{"formula": "RbK2BiI6", "sg": "R3", "xc": "r2SCAN+rVV10", "energy above hull (E_hull) [meV atom⁻¹]": 46, "energy of cohesion [eV atom⁻¹]": 2.59, "ρ [g cm⁻³]": 3.92, "DFT+SOC formation energy [eV atom⁻¹]": -1.150}
{"formula": "Li2ZnF4", "sg": "C2/m", "xc": "r²SCAN", "energy above hull (E_hull) [meV atom⁻¹]": 26, "energy of cohesion [eV atom⁻¹]": 4.06, "ρ [g cm⁻³]": 3.25}
{"formula": "CsK(OH)I", "sg": "P2_1/m", "xc": "r2SCAN+rVV10", "energy above hull (E_hull) [meV atom⁻¹]": 40, "energy of cohesion [eV atom⁻¹]": 3.24, "ρ [g cm⁻³]": 3.60, "DFT+SOC formation energy [eV atom⁻¹]": -1.564}
{"formula": "La2I5Cl", "sg": "Pm", "xc": "r2SCAN+rVV10", "energy above hull (E_hull) [meV atom⁻¹]": 33, "energy of cohesion [eV atom⁻¹]": 4.05, "ρ [g cm⁻³]": 5.22, "DFT+SOC formation energy [eV atom⁻¹]": -1.911}